We ran HSE on Ga2SbP in I-42d, no. 122 and found that its net magnetic moment per formula unit is 0.00 μB.
We ran r²SCAN on Sr3Cu2RuO9 in P-3m1, no. 164 and found that its net magnetic moment per formula unit is 0.00 μB.
When BaSrI4 in Pmc2_1, no. 26 is calculated with HSEsol, the net magnetic moment per formula unit is 0.00 μB.
When ferberite (iron(II) tungstate) in P2/c, no. 13 is calculated with r2SCAN+rVV10, the net magnetic moment per formula unit is 0.00 μB.
When ScZr3C4 in I4/mmm, no. 139 is calculated with r²SCAN, the net magnetic moment per formula unit is 0.00 μB.
We ran r²SCAN on reidite (zirconium orthosilicate) in I4_1/a, no. 88 and found that its net magnetic moment per formula unit is 0.00 μB.
When Heusler Fe2VGe is calculated with GGA-PBEsol, the net magnetic moment per formula unit is 0.00 μB.
We ran r²SCAN on SrCa2Zn4ON4 in R3m and found that its net magnetic moment per formula unit is 0.00 μB.
When La5Bi2Sb2 in Cmce, no. 64 is calculated with r2SCAN+rVV10, the net magnetic moment per formula unit is 1.99 μB.
When PbNbSe2 in P-6m2, no. 187 is calculated with r2SCAN+rVV10, the net magnetic moment per formula unit is 0.00 μB.
When YBeC in P6_3/mmc, no. 194 is calculated with r²SCAN, the net magnetic moment per formula unit is 0.00 μB.
We ran LAK on CoPt in Pm-3m, no. 221 (remark: another spin order may be lower) and found that its net magnetic moment per formula unit is 2.49 μB.
When LaNi9Si2 in I41/amd is calculated with r²SCAN, the net magnetic moment per formula unit is 0.00 μB.
We ran r2SCAN+U on Rb4CuCd3F12 in I4/mmm, no. 139 and found that its net magnetic moment per formula unit is 1.0 μB.
We ran r²SCAN on SrYSnSb3 in P4mm and found that its net magnetic moment per formula unit is 0.00 μB.
When Li6Mn5O12 in C2 is calculated with PBE+U, the net magnetic moment per formula unit is 17.00 μB.